Cu2MgGeTe4 (I-4) by r²SCAN+rVV10 → unit cell volume 448.5 Å³, number of formula units Z 2
tetragonal Ti2NbN3 (I4/mmm) by PET-OMat-S (machine-learned potential) → unit cell volume 121.8 Å³, number of formula units Z 2, volume per atom 10.15 Å³